Simulation summary

AgGeSiTe4 (space group P2/c) by r2SCAN+rVV10 -> conventional cell volume 883.1 Å³, number of atoms in the cell 28
CuPt2Zn (space group I-4m2) by PBEsol -> conventional cell volume (8 atoms) 110.4 Å³, volume per atom 13.81 Å³
SrCa2Ga (space group P4/mmm) by r²SCAN -> conventional cell volume (Z = 1) 143.8 Å³
GdFe4Al8 (space group I4/mmm) by r²SCAN -> conventional cell volume (26 atoms) 381.9 Å³, volume per atom 14.69 Å³
TiNbS6 (space group Pm) by r2SCAN+D4 -> conventional cell volume (Z = 2) 303.8 Å³
AgAlSe2 (space group P-4m2) by r2SCAN+rVV10 -> conventional cell volume (4 atoms) 96.96 Å³
YZr2Co9 (space group R-3m) by r²SCAN -> conventional cell volume (hexagonal axes) 495.0 Å³, number of atoms in the cell 36, volume per atom 13.75 Å³
K2NiF4-type Sr2SnO4 (space group I4/mmm) by PBE -> conventional cell volume 219.5 Å³, number of atoms in the cell 14
Nowotny–Juza LiZnP by PBE -> conventional cell volume 190.5 Å³, number of formula units Z 4
CsAg2VSe2S2 (space group P2) by r²SCAN -> conventional cell volume (Z = 1) 255.1 Å³
Zr2FeP2 (space group P63/mmc) by r²SCAN -> conventional cell volume 162.3 Å³, number of atoms in the cell 10
Hf6CoGe2 (space group P-62m) by r²SCAN -> conventional cell volume 169.5 Å³, number of atoms in the cell 9
InF3 (space group R-3c) by PET-OMat (a learned potential that was trained on PBE), at its own relaxed structure and not DFT's -> conventional cell volume (hexagonal axes) 388.3 Å³, number of formula units Z 6, volume per atom 16.18 Å³
Ba3AsPS8 (space group P3m1) by PBEsol -> conventional cell volume (13 atoms) 329.4 Å³
Cd4Sb2Se (space group I4/mmm) by WC -> conventional cell volume 402.6 Å³, number of formula units Z 2
Mn5Ni (space group P-62m) by PBEsol -> conventional cell volume (6 atoms) 61.59 Å³
KYHf2Te6 (space group Amm2) by PBEsol -> conventional cell volume 699.7 Å³, number of atoms in the cell 20, volume per atom 34.99 Å³
La6MoO12 (space group R-3) by HSE06 -> conventional cell volume (hexagonal axes) 904.7 Å³, number of atoms in the cell 57
Li4MoFe3P4 (space group Amm2) by MACE-MPA-0 (machine-learned potential) -> conventional cell volume 338.0 Å³, number of formula units Z 2
Cd4SeTe3 (space group Amm2) by HSE06 -> conventional cell volume 538.9 Å³, number of formula units Z 2
CaNi2As2 (space group P-3m1) by r²SCAN -> conventional cell volume (5 atoms) 89.35 Å³, volume per atom 17.87 Å³
Sc2Ag3Sb3 (space group Amm2) by r2SCAN+rVV10 -> conventional cell volume 3619 Å³, number of formula units Z 20
La2AgIn3 (space group P3m1) by HISS -> conventional cell volume (6 atoms) 166.7 Å³, volume per atom 27.78 Å³
V2Mn3CoGe2 (space group R3m) by MACE-MPA-0 (machine-learned potential) -> conventional cell volume (hexagonal axes, 24 atoms) 285.9 Å³